Calculated properties

* Ru3Ni2 (space group R-3m, no. 166): PBEsol+DMFT electronic heat capacity coefficient γ 29.415 mJ/(mol K²)
* SrRuOsP2 (space group I-4m2): r2SCAN energy above hull 0.0 meV/atom, cohesive energy 5.50 eV/atom, states at Fermi level 0.33 per eV per atom, unenhanced Sommerfeld coefficient 3.85 mJ/(mol K²), density 7.89 g/cm³, formation energy with spin-orbit coupling -0.894 eV/atom